- Cu2Ti3 [I4/mmm]: DFT (r2SCAN) relative spread of the superconducting gap over the Fermi surface (r2SCAN, with any SOC correction) 94 %, clean-limit London penetration depth (r2SCAN, with any spin-orbit correction) 89 nm, intrinsic coherence length ξ0 (r²SCAN, SOC-corrected where applicable) 4 nm, electron–phonon coupling constant times mean square phonon energy (r2SCAN, including any spin–orbit correction) 450 meV², α²F-weighted log-average phonon energy from r2SCAN, including any correction for SOC 11.6 meV